Compound	Symmetry	Functional	Average distance from the Ir site to its 10 nearest neighbors [Å]
Pt2IrNiSi4	Pm	r²SCAN	2.607